{"compound": "TbRbS₂", "space_group": "R-3m, No. 166", "method": "r2SCAN+rVV10", "minimum terbium–sulfur bond distance d_min [Å]": 2.77, "minimum rubidium–sulfur bond distance d_min [Å]": 3.30}
{"compound": "CsLi₂O₃H₃", "space_group": "P2₁/m, No. 11", "method": "r2SCAN", "minimum oxygen–hydrogen bond distance d_min [Å]": 0.96, "minimum lithium–oxygen bond distance d_min [Å]": 1.93, "minimum cesium–oxygen bond distance d_min [Å]": 3.03}
{"compound": "Cs4PoO4", "space_group": "P-1", "method": "r2SCAN+rVV10", "minimum polonium–oxygen bond distance d_min [Å]": 2.02, "minimum cesium–oxygen bond distance d_min [Å]": 2.92}
{"compound": "PaTh₂Ce₃N₆", "space_group": "C2/m, No. 12", "method": "r2SCAN", "minimum protactinium–nitrogen bond distance d_min [Å]": 2.39, "minimum thorium–nitrogen bond distance d_min [Å]": 2.54, "minimum cerium–nitrogen bond distance d_min [Å]": 2.58}
{"compound": "SnGa₂Te", "space_group": "I-42d, No. 122", "method": "r2SCAN+rVV10", "minimum gallium–tin bond distance d_min [Å]": 2.61, "minimum gallium–tellurium bond distance d_min [Å]": 2.74}
{"compound": "Al₃CuNi₄", "space_group": "P4/mmm, No. 123", "method": "r2SCAN", "minimum nickel–aluminum bond distance d_min [Å]": 2.43, "minimum nickel–copper bond distance d_min [Å]": 2.45}
{"compound": "Cs₂Sb₂B₂O₇", "space_group": "P-3m1, No. 164", "method": "r2SCAN", "minimum boron–oxygen bond distance d_min [Å]": 1.44, "minimum antimony–oxygen bond distance d_min [Å]": 1.96, "minimum cesium–oxygen bond distance d_min [Å]": 2.99}
{"compound": "C₄H₉Br₃FMnN", "space_group": "P2₁, No. 4", "method": "r2SCAN+rVV10", "minimum nitrogen–hydrogen bond distance d_min [Å]": 1.03, "minimum hydrogen–carbon bond distance d_min [Å]": 1.09, "minimum carbon–fluorine bond distance d_min [Å]": 1.41, "minimum hydrogen–bromine bond distance d_min [Å]": 2.49, "minimum manganese–bromine bond distance d_min [Å]": 2.65}
{"compound": "YKTe₂", "space_group": "R-3m, No. 166", "method": "r2SCAN+rVV10", "minimum yttrium–tellurium bond distance d_min [Å]": 3.10, "minimum potassium–tellurium bond distance d_min [Å]": 3.48}
{"compound": "SnGaTi₄N₂", "space_group": "P-6m2, No. 187", "method": "r2SCAN", "minimum titanium–nitrogen bond distance d_min [Å]": 2.09, "minimum titanium–gallium bond distance d_min [Å]": 2.78, "minimum titanium–tin bond distance d_min [Å]": 2.92}
{"compound": "Mo₂CuBiO₈", "space_group": "P1, No. 1", "method": "r2SCAN", "minimum molybdenum–oxygen bond distance d_min [Å]": 1.76, "minimum copper–oxygen bond distance d_min [Å]": 1.84, "minimum bismuth–oxygen bond distance d_min [Å]": 2.31}
{"compound": "Sr4MgFe2O6S2", "space_group": "P-4m2", "method": "r2SCAN", "minimum iron–oxygen bond distance d_min [Å]": 1.90, "minimum strontium–oxygen bond distance d_min [Å]": 2.46, "minimum magnesium–sulfur bond distance d_min [Å]": 2.48}
{"compound": "BiHg₂K₂", "space_group": "Immm, No. 71", "method": "r2SCAN+rVV10", "shortest Hg–Hg distance [Å]": 3.04, "minimum mercury–bismuth bond distance d_min [Å]": 3.16, "minimum potassium–mercury bond distance d_min [Å]": 3.44}
{"compound": "CuNiCsH₆", "space_group": "P312, No. 149", "method": "r2SCAN", "minimum nickel–hydrogen bond distance d_min [Å]": 1.54, "minimum copper–hydrogen bond distance d_min [Å]": 1.73, "minimum cesium–hydrogen bond distance d_min [Å]": 2.85}
{"compound": "RbRh(PO4)2", "space_group": "C2/m", "method": "r2SCAN", "minimum phosphorus–oxygen bond distance d_min [Å]": 1.48, "minimum rhodium–oxygen bond distance d_min [Å]": 1.94, "minimum rubidium–oxygen bond distance d_min [Å]": 2.93}
{"compound": "PuCa₂NaO₆", "space_group": "P2₁/c, No. 14", "method": "r2SCAN+U", "minimum plutonium–oxygen bond distance d_min [Å]": 1.98, "minimum sodium–oxygen bond distance d_min [Å]": 2.27, "minimum calcium–oxygen bond distance d_min [Å]": 2.33}
{"compound": "Ni₂SrGe", "space_group": "R-3m, No. 166", "method": "r2SCAN", "minimum nickel–germanium bond distance d_min [Å]": 2.39, "minimum strontium–nickel bond distance d_min [Å]": 2.95}
{"compound": "Fe₄Zr₂ScGe₄", "space_group": "Immm, No. 71", "method": "r2SCAN", "minimum iron–germanium bond distance d_min [Å]": 2.42, "minimum zirconium–germanium bond distance d_min [Å]": 2.82, "minimum scandium–germanium bond distance d_min [Å]": 2.85}
{"compound": "Zn₂IrZr", "space_group": "Pmmn, No. 59", "method": "r2SCAN", "minimum iridium–zinc bond distance d_min [Å]": 2.63, "minimum zirconium–iridium bond distance d_min [Å]": 2.73}
{"compound": "VCrK₂N₄", "space_group": "I-4, No. 82", "method": "r2SCAN", "minimum chromium–nitrogen bond distance d_min [Å]": 1.75, "minimum vanadium–nitrogen bond distance d_min [Å]": 1.80, "minimum potassium–nitrogen bond distance d_min [Å]": 2.94}
{"compound": "MgRhPt2", "space_group": "Cmmm", "method": "r2SCAN", "minimum magnesium–platinum bond distance d_min [Å]": 2.74, "minimum rhodium–platinum bond distance d_min [Å]": 2.74}
{"compound": "IrCoTaMg", "space_group": "F-43m, No. 216", "method": "r2SCAN", "minimum magnesium–cobalt bond distance d_min [Å]": 2.68, "minimum magnesium–iridium bond distance d_min [Å]": 2.68, "minimum tantalum–cobalt bond distance d_min [Å]": 2.68}
{"compound": "Pb2IrO6", "space_group": "Pnnm", "method": "r2SCAN", "minimum iridium–oxygen bond distance d_min [Å]": 1.95, "minimum lead–oxygen bond distance d_min [Å]": 2.20}
{"compound": "CuNiCo", "space_group": "P4/nmm, No. 129", "method": "r2SCAN", "minimum cobalt–nickel bond distance d_min [Å]": 2.44, "shortest Cu–Cu distance [Å]": 2.50}